Computed values

[r²SCAN] hexagonal CeMgCu2 [P6_3/mmc, no. 194]: magnetisation = 0.016 T
[r²SCAN] orthorhombic Th3NbN6 [Cmc2_1, no. 36]: magnetisation = 0.070 T, spin polarisation at Fermi level = -74 %
[r²SCAN] cubic Ba4CaPa3O12 [Im-3m, no. 229]: magnetisation = 0.011 T, spin polarisation at Fermi level = 33 %
[r²SCAN] cubic EuMgRuH6 [F-43m, no. 216]: magnetisation = 0.92 T